Computed values

orthorhombic Nb3Ru6Mn2Fe (space group Immm, orthorhombic); r²SCAN; cell volume V (24 atoms): 352.9 Å³
ReO3-type scandium(III) fluoride; r²SCAN; cell volume V: 65.44 Å³; number of atoms in the cell: 4
HgZnSi2Bi4 (space group I-4); SevenNet-l3i5 (machine-learned potential); cell volume V (16 atoms): 544.8 Å³; volume per atom: 34.05 Å³
cubic NbNiCo4 (space group F-43m, cubic); r2SCAN+rVV10; cell volume V: 285.0 Å³; number of formula units Z: 4